Computed values

Pm-3n W(110) on P4/mmm NbIr(101); r²SCAN+rVV10; ideal work of separation 4.99 J/m2; shortest nearest-neighbour distance across the interface 2.58 Å; ΔΦ (W relative to NbIr) 0.54 eV
Nb3VTe8 in P-6m2; LDA; total magnetic moment per atom 0.0 μB per atom
Ag3AuSe2 in R32; r2SCAN; rate of change of the band gap with pressure -23.6 meV/GPa; theoretical band gap volume deformation potential 1.35 eV; theoretical slope of the minimum direct gap vs. ln(V/V_0) 1.10 eV; bulk modulus of elasticity 57.1 GPa
Te3SeO8(001) (P-1) on top of KCuO2(010) (Cmcm); r²SCAN+rVV10 with HSE06 band edges; valence band lineup (Te3SeO8 measured from KCuO2) -1.82 eV; conduction band lineup (Te3SeO8 measured from KCuO2) -0.849 eV